Calculated properties

Formula; Symmetry; Functional; Result
Fe₃GaC₂; P6₃/mmc; GAM; conventional cell volume (Z = 2) 119.2 Å³
D023-ZrGa₃; -; PET-OMat-S (machine-learned potential); conventional cell volume (Z = 4) 281.0 Å³
Tl₄Sr₈Nb₁₁ReO₄₀; P4; DFT-r2SCAN; conventional cell volume (Z = 1) 932.5 Å³
FrHgBr₂Cl; P4/mmm; r²SCAN+rVV10; conventional cell volume (5 atoms) 164.8 Å³
TiNbTc2; Fm-3m; DFT-r2SCAN; "conventional cell volume 246.2 Å³; number of atoms in the cell 16"
InAl2As3; P3m1; DFT-r2SCAN; conventional cell volume (Z = 1) 147.8 Å³
PtSnF₇; C2; r²SCAN+rVV10; conventional cell volume (72 atoms) 972.7 Å³
Mo₃WO₁₂; P1; HISS; "conventional cell volume 216.2 Å³; number of formula units Z 1; volume per atom 13.52 Å³"